First-principles data

We ran r2SCAN on Li2MgNb4O8 (P2/m) and found that its magnetic moment is 0.00 μB/formula unit.

When CoPdNi4 intermetallic (C2/m) is calculated with r2SCAN (remark: another spin order may be lower), the total spin moment is 5.12 μB/formula unit.

We ran PBEsol on sodium tin fluoride (NaSnF3) (P63mc) and found that its total spin moment is 0.00 μB per formula unit.

When copper zinc gallium telluride (CuZn2GaTe4) (I-4) is calculated with r2SCAN, the magnetic moment per formula unit is 0.00 μB.

We ran r2SCAN on indium nitride (InN) (P63/mmc) and found that its total spin moment is 0.00 μB per formula unit.

We ran r2SCAN on CoSi4 (I4/mmm) and found that its magnetic moment is 0.00 μB/formula unit.

When magnesium iron fluoride (MgFeF4) (Cmmm) is calculated with PBE+U (remark: other calculations of this phase find no net moment), the magnetic moment per formula unit is 4.00 μB.

We ran r2SCAN on Rb4Ba5W7O28 (P-4) and found that its total spin moment is 0.00 μB per formula unit.

When sodium dysprosium titanium oxide (NaDyTi2O6) (Imm2) is calculated with r2SCAN+U (remark: 4f moments left out), the total magnetic moment is 0.00 μB/formula unit.

We ran BLYP on Sr2CuO2Cl2 (I4/mmm) and found that its net moment is 0.00 μB/formula unit.

When Eu2 N7 Si4 (F-43m) is calculated with PBE, the magnetic moment is 13.0 μB per formula unit.

When barium hafnium titanium oxide (Ba2HfTiO6) (Amm2) is calculated with r2SCAN, the net magnetic moment is 0.00 μB/formula unit.

We ran HSEsol on rubidium cadmium bromide (RbCdBr3) (Pnma) and found that its magnetic moment per formula unit is 0.00 μB.

We ran r2SCAN on Zn2FeAl3O8 (R-3m) and found that its net magnetic moment is 0.00 μB/formula unit.

We ran HSE06 on Br4 Cs1 F2 Na1 V1 (I-4m2) (remark: another spin order may be lower) and found that its total moment μ_tot is 1.00 μB per formula unit.

We ran r2SCAN on thorium beryllium silicide (Th5Be3Si3) (Amm2) and found that its magnetic moment is 0.00 μB per formula unit.